Computed values

Crystal & Space group & measured & Theory & Remark & Result \\
\hline
scandium orthophosphate (ScPO$_{4}$) & Cmcm & - & DFT-HSE06 & - & HSE06 lattice thermal conductivity in the a direction at 300 K from the phonon BTE 11.47 W m⁻¹ K⁻¹; lattice thermal conductivity along the b axis at 300 K from the Boltzmann transport equation with HSE06 6.74 W m⁻¹ K⁻¹; lattice part of the thermal conductivity parallel to c at 300 K (Boltzmann transport theory, HSE06 hybrid DFT) 9.03 W m⁻¹ K⁻¹; Λ$_{50}$ at 300 K (phonon BTE, HSE06) 23.1 nm; mean phonon thermal conductivity κ$_{ph}$ at 300 K for isotopically pure material (Boltzmann transport, HSE06) 9.09 W m⁻¹ K⁻¹; 4-phonon scattering normalised by total scattering for heat-transporting modes at 300 K (phonon Boltzmann equation, HSE06 hybrid DFT) 6.4 % \\
CuPt-ordered GaAlAs2 & R3m & Al0.5Ga0.5As (alloy, F-43m): thermal conductivity = 11 W/(m K) (alloy) & DFT-HSE06 & - & HSE06 lattice thermal conductivity in the a direction at 300 K from the phonon BTE 46.44 W m⁻¹ K⁻¹; lattice thermal conductivity along the b axis at 300 K from the Boltzmann transport equation with HSE06 46.44 W m⁻¹ K⁻¹; lattice part of the thermal conductivity parallel to c at 300 K (Boltzmann transport theory, HSE06 hybrid DFT) 39.24 W m⁻¹ K⁻¹; Λ$_{50}$ at 300 K (phonon BTE, HSE06) 211.6 nm; mean phonon thermal conductivity κ$_{ph}$ at 300 K for isotopically pure material (Boltzmann transport, HSE06) 44.87 W m⁻¹ K⁻¹; 4-phonon scattering normalised by total scattering for heat-transporting modes at 300 K (phonon Boltzmann equation, HSE06 hybrid DFT) 9.8 % \\
Ba$_{2}$CuO$_{3}$ & Immm & - & DFT-HSE06 & without scattering by spins & HSE06 lattice thermal conductivity in the a direction at 300 K from the phonon BTE 4.76 W m⁻¹ K⁻¹; lattice thermal conductivity along the b axis at 300 K from the Boltzmann transport equation with HSE06 6.00 W m⁻¹ K⁻¹; lattice part of the thermal conductivity parallel to c at 300 K (Boltzmann transport theory, HSE06 hybrid DFT) 4.99 W m⁻¹ K⁻¹; mean phonon thermal conductivity κ$_{ph}$ at 300 K for isotopically pure material (Boltzmann transport, HSE06) 5.27 W m⁻¹ K⁻¹; lattice contribution to the thermal conductivity at 300 K, maximum over all directions (Boltzmann transport, HSE06) 6.00 W m⁻¹ K⁻¹ \\
dolomite-type BaSn(BO$_{3}$)$_{2}$ & - & thermal conductivity = 5.4 W/(m K) (commercial low-temperature co-fired ceramic), thermal conductivity = 5.4 W/(m K) (low-temperature cofired ceramic) & DFT-HSE06 & - & HSE06 lattice thermal conductivity in the a direction at 300 K from the phonon BTE 5.53 W m⁻¹ K⁻¹; lattice thermal conductivity along the b axis at 300 K from the Boltzmann transport equation with HSE06 5.53 W m⁻¹ K⁻¹; lattice part of the thermal conductivity parallel to c at 300 K (Boltzmann transport theory, HSE06 hybrid DFT) 2.77 W m⁻¹ K⁻¹; Λ$_{50}$ at 300 K (phonon BTE, HSE06) 28.3 nm; mean phonon thermal conductivity κ$_{ph}$ at 300 K for isotopically pure material (Boltzmann transport, HSE06) 4.66 W m⁻¹ K⁻¹; 4-phonon scattering normalised by total scattering for heat-transporting modes at 300 K (phonon Boltzmann equation, HSE06 hybrid DFT) 13.8 % \\
ilmenite-type MgSnO3 & R-3 & MgSnO3 (phase not stated): thermal conductivity = 0.0761 W/(cm K) (317.3 K, bulk density 5.18 g/cm3, water absorption 0.26%) & DFT-HSE06 & - & HSE06 lattice thermal conductivity in the a direction at 300 K from the phonon BTE 13.26 W m⁻¹ K⁻¹; lattice thermal conductivity along the b axis at 300 K from the Boltzmann transport equation with HSE06 13.26 W m⁻¹ K⁻¹; lattice part of the thermal conductivity parallel to c at 300 K (Boltzmann transport theory, HSE06 hybrid DFT) 12.06 W m⁻¹ K⁻¹; Λ$_{50}$ at 300 K (phonon BTE, HSE06) 85.9 nm; mean phonon thermal conductivity κ$_{ph}$ at 300 K for isotopically pure material (Boltzmann transport, HSE06) 13.16 W m⁻¹ K⁻¹; 4-phonon scattering normalised by total scattering for heat-transporting modes at 300 K (phonon Boltzmann equation, HSE06 hybrid DFT) 3.6 % \\
Mg$_{2}$ZnO$_{3}$ & P$\bar{3}$m1 & - & DFT-HSE06 & - & HSE06 lattice thermal conductivity in the a direction at 300 K from the phonon BTE 13.74 W m⁻¹ K⁻¹; lattice thermal conductivity along the b axis at 300 K from the Boltzmann transport equation with HSE06 13.74 W m⁻¹ K⁻¹; lattice part of the thermal conductivity parallel to c at 300 K (Boltzmann transport theory, HSE06 hybrid DFT) 8.76 W m⁻¹ K⁻¹; Λ$_{50}$ at 300 K (phonon BTE, HSE06) 12.9 nm; mean phonon thermal conductivity κ$_{ph}$ at 300 K for isotopically pure material (Boltzmann transport, HSE06) 12.52 W m⁻¹ K⁻¹; 4-phonon scattering normalised by total scattering for heat-transporting modes at 300 K (phonon Boltzmann equation, HSE06 hybrid DFT) 9.1 % \\
ZnBeS$_{2}$ & R3m & - & DFT-HSE06 & - & HSE06 lattice thermal conductivity in the a direction at 300 K from the phonon BTE 27.92 W m⁻¹ K⁻¹; lattice thermal conductivity along the b axis at 300 K from the Boltzmann transport equation with HSE06 27.92 W m⁻¹ K⁻¹; lattice part of the thermal conductivity parallel to c at 300 K (Boltzmann transport theory, HSE06 hybrid DFT) 22.39 W m⁻¹ K⁻¹; Λ$_{50}$ at 300 K (phonon BTE, HSE06) 140.5 nm; mean phonon thermal conductivity κ$_{ph}$ at 300 K for isotopically pure material (Boltzmann transport, HSE06) 28.04 W m⁻¹ K⁻¹; 4-phonon scattering normalised by total scattering for heat-transporting modes at 300 K (phonon Boltzmann equation, HSE06 hybrid DFT) 6.9 % \\